Computed values

Se2Br (space group C2/m), on the lattice of Se2Cl | HSE06+D3(BJ) | theoretical bandgap energy 1.15 eV
intermetallic Fe3Co2Pd (space group P2/m) | DFT (r2SCAN) (remark: doubtful: it relaxed to a cell whose proportions differ from the given one's by over 8%) | theoretical bandgap energy 0.00 eV
BiAl(PO4)2 (space group C2/m) | hybrid DFT (HSE06) | theoretical bandgap energy 5.17 eV
MgHgSi2P4 (space group I-4) | DD-RSH-CAM with spin-orbit coupling | theoretical bandgap energy 2.22 eV